Computed values

D024 ZrPd₃, neutral Pd vacancy, Wyckoff site 6g, x = 0.5, y = 0, z = 0, palladium-rich environment; r²SCAN; E_f (unrelaxed) 2.24 eV; ΔM_tot 0.0 Bohr magnetons
W2Fe5SiB2 (space group P4/mbm), neutral Si vacancy, Si-rich; r²SCAN; E_f (unrelaxed) 2.81 eV; ΔM_tot 0.0 Bohr magnetons
cubic WMo (space group Fd-3m), neutral W vacancy, tungsten chemical potential at its upper limit; r²SCAN; E_f (unrelaxed) 3.50 eV; ΔM_tot 0.0 Bohr magnetons
Ba8ZrTi7O24 (space group I4mm), neutral O vacancy, site 8d at 0.25 0 0.12, O-rich; r²SCAN; E_f (unrelaxed) 6.36 eV
hexagonal RbGe₃TaO₉ (space group P-6c2), neutral O vacancy, Wyckoff site 6k, x = 0.4, y = 0.26, z = 0.25, oxygen-rich growth; r²SCAN; E_f (unrelaxed) 4.38 eV; ΔM_tot 0.0 Bohr magnetons
Ir2Zn11 (space group I-43m), neutral Ir vacancy, Ir-rich; r²SCAN; E_f (unrelaxed) 1.92 eV; ΔM_tot 0.0 Bohr magnetons
tetragonal Ag₂InBSe₄ (space group I-4), neutral B vacancy, boron chemical potential at its upper limit; r²SCAN; E_f (unrelaxed) 2.51 eV
monoclinic YPS (space group P2₁/m), neutral Y vacancy, yttrium chemical potential at its upper limit; r²SCAN; E_f (unrelaxed) 17.46 eV; ΔM_tot 3 Bohr magnetons
hexagonal NbMnGe (space group P-62m), neutral Nb vacancy, niobium chemical potential at its upper limit; r²SCAN; E_f (unrelaxed) 2.43 eV; ΔM_tot 0.7 Bohr magnetons
triclinic FeMo₃S₄ (space group P-1), neutral S vacancy, Wyckoff 2i, x = 0.14, y = 0.72, z = 0.89, sulfur-rich growth; r²SCAN; E_f (unrelaxed) 3.73 eV; ΔM_tot 0.0 Bohr magnetons
monoclinic Na₂ZrSe₃ (space group C2/m), neutral Na vacancy, lattice site 2a (0 0 0), μ_Na at the Na-rich limit; r²SCAN; E_f (unrelaxed) 3.26 eV
La2Si2O7 (space group P1), neutral O vacancy, site 1a at 0.32 0.82 0.27, O-rich; r²SCAN; E_f (unrelaxed) 6.40 eV; ΔM_tot 0.0 Bohr magnetons